At the r²SCAN with HSE06 band edges level, a sulfur antisite on the boron site in Sr$_3$B$_2$S$_6$ in C2/c shows a unpaired electrons (charge +1) of 0.00, a unpaired electrons (charge 0) of 1, a unpaired electrons (charge -1) of 0.00 and a unpaired electrons (charge -3) of 0.00. According to r²SCAN+rVV10 with HSE06 band edges, a silver antisite on the indium site in Ag$_2$InAlSe$_4$ in I-4 (remark: further charges may be stable) has a unpaired electrons (charge 0) of 2, a unpaired electrons (charge -1) of 1 and a unpaired electrons (charge -2) of 0.00.